Calculated properties

Crystal, Space group, Functional, Highest thickness-shear piezoelectric coupling K² [%], "Maximum e31,f of a clamped film [C m⁻²]", Highest piezoelectric harvester figure of merit [GPa]
Cu₄Ge₃SiO₁₂, #25, r2SCAN+rVV10 and HSE06, 0.1, 0.03, 0.01
CuNi₂AsO₆, #146, r2SCAN+U and HSE06, 10.5, 1.38, 11.0
MgIn₂GeO₆, #146, DFT-r2SCAN, 2.9, 0.40, 1.5
ordered GaSb₀.₇₅As₀.₂₅, #215, r2SCAN+rVV10 and r2SCAN, 1.0, 0.26, 0.5
manganese scandium titanium oxide (MnSc₂TiO₆), #146, r2SCAN+U and HSE06, 3.5, 0.67, 2.4
silver indium aluminum telluride (AgIn₄AlTe₈), #111, r2SCAN+rVV10 and r2SCAN, 1.4, 0.20, 0.4
magnesium indium vanadium nitride (Mg₂InVN₄), #31, DFT-r2SCAN, 6.1, 1.06, 9.2
manganese gallium tantalum oxide (MnGaTaO₆), #102, r2SCAN+U and HSE06, 0.6, 0.49, 1.1